Q: What does GGA-PBEsol give for tetragonal V₁₀MnCuSi₄ (I4̄2m, no. 121)?
A: The unit-cell volume (32 atoms) is 392.7 Å³.

Q: What does PET-MAD-S 1.6+D3(BJ) (machine-learned potential) give for α-trisilicon tetranitride (P31c, no. 159)?
A: The unit-cell volume is 289.7 Å³, the number of atoms in the cell is 28 and the volume per atom is 10.35 Å³.

Q: What does r²SCAN give for monoclinic In₃BrCl₂ (Cm, no. 8)?
A: The unit-cell volume (Z = 2) is 393.8 Å³.

Task: estimate the r²SCAN+U result for triclinic Ag₃NiNbO₅ (P1̄, no. 2).
Answer: unit-cell volume 545.6 Å³ and number of atoms in the cell 40